{"formula": "LiCo2O4", "sg": "Imma, no. 74", "xc": "PET-OMat-S (machine-learned potential)", "conventional cell volume (Z = 4) [Å³]": 264.4, "volume per atom [Å³]": 9.443}
{"formula": "YHfZr2N4", "sg": "R3m", "xc": "r²SCAN", "unit cell volume (hexagonal axes, 24 atoms) [Å³]": 299.0, "volume per atom [Å³]": 12.46}